First-principles data

At the DFT (LDA) level, BeZn2Te3 in P3m1 shows a cell volume of 149.8 Å³ and a number of formula units Z of 1.

At the TM level, Ac2OH4 in R-3m shows a cell volume (hexagonal axes, 21 atoms) of 287.4 Å³.

At the DFT-r2SCAN level, Li2PtSn in F-43m shows a cell volume of 250.9 Å³ and a number of atoms in the cell of 16.

At the DFT-PBEsol level, ScMo5 in P4/mmm shows a cell volume (6 atoms) of 96.11 Å³.

At the DFT-PBEsol level, NbTaMo4 in Cmmm shows a cell volume of 192.1 Å³ and a number of formula units Z of 2.

According to DFT-PBEsol, PbBe4SSe4 in I-4m2 has a cell volume (20 atoms) of 386.8 Å³.

At the optB88-vdW level, C in Fd-3m shows a cell volume (8 atoms) of 45.60 Å³.

At the DFT-PBEsol level, Cs2Rb2TeSSe4 in Cm shows a cell volume (20 atoms) of 700.5 Å³ and a volume per atom of 35.03 Å³.

According to OFR2, ZrGa6 in Fm-3m has a cell volume (28 atoms) of 510.2 Å³.

According to r2SCAN+rVV10, Ca2Ge2ICl5 in P-3m1 has a cell volume of 576.8 Å³ and a number of formula units Z of 2.

According to DFT-r2SCAN, YSc2InN4 in P4/mmm has a cell volume of 101.3 Å³ and a number of formula units Z of 1.

At the optB86b-vdW level, InC2N3 in Ama2 shows a cell volume of 397.7 Å³ and a number of formula units Z of 4.

At the DFT-PBEsol level, MnPt2Ni5 in Cmmm shows a cell volume of 190.5 Å³ and a number of formula units Z of 2.

At the PET-OMat-S (machine-learned potential) level, Cd2SeS in P-4m2 shows a cell volume of 111.9 Å³ and a number of formula units Z of 1.

At the DFT-HSE06 level, Na2ZnS2 in Ibam shows a cell volume (Z = 4) of 425.4 Å³.

At the DFT-PBE level, Se in Cmmm shows a cell volume of 45.37 Å³ and a number of atoms in the cell of 2.

At the BEEF-vdW level, TiTaW2 in F-43m shows a cell volume of 266.0 Å³, a number of formula units Z of 4 and a volume per atom of 16.62 Å³.

At the r2SCAN+U level, ThVO3 in Pnma shows a cell volume of 253.0 Å³ and a number of atoms in the cell of 20.

According to SevenNet-0 (machine-learned potential), CoPt2Ni in C2/m has a cell volume (Z = 2) of 107.8 Å³.

At the DFT-r2SCAN level, Mg4PdPt in C2/m shows a cell volume (12 atoms) of 211.0 Å³ and a volume per atom of 17.58 Å³.

At the GFN1-xTB (tight binding) level, Al3GaP2As2 in Amm2 shows a cell volume of 348.7 Å³ and a number of formula units Z of 2.

At the r2SCAN+rVV10 level, ZnAs2 in I41/amd shows a cell volume (12 atoms) of 269.3 Å³.

According to MACE-MPA-0+D3(BJ) (machine-learned potential), Cs2LiSb in F-43m has a cell volume (16 atoms) of 597.4 Å³.

According to DFT-PBEsol, Ta in Im-3m has a cell volume of 35.42 Å³, a number of atoms in the cell of 2 and a volume per atom of 17.71 Å³.